Calculated properties

Crystal & Symmetry & System & Method & net spin moment [μB per atom] \\
\hline
TiFePd2 & P4/mmm, no. 123 & - & DFT-r2SCAN & 0.5 \\
Rh2CoAl3 & P4/mmm, no. 123 & - & LDA (VWN) & 0.0 \\
Ti2Mo & I4/mmm, no. 139 & - & DFT-r2SCAN & 0.3 \\
MnRh4Al3 & Pmmm, no. 47 & - & DFT-r2SCAN & 0.6 \\
W2MoVTe8 & P3m1, no. 156 & biaxial ε∥ = +1.5%, (0001) plane & DFT (LDA) & 0.1 \\
TaCoB & Pmmn, no. 59 & - & DFT-r2SCAN & 0.0 \\
PuSiPO & Pmc21, no. 26 & - & DFT-r2SCAN & 0.0 \\
Ca4NiIr3O14 & R-3m & - & DFT-r2SCAN & 0.2 \\
δ3-molybdenum mononitride & - & - & OFR2 & 0.0 \\
VPd3 & Fmmm & +1% biaxial strain in the (001) plane & DFT-PBEsol & 0.0 \\
CoAu2In2 & P3m1, no. 156 & - & optPBE-vdW & 0.2 \\
GdInF6 & Fm-3m, no. 225 & - & DFT-r2SCAN & 0.9 \\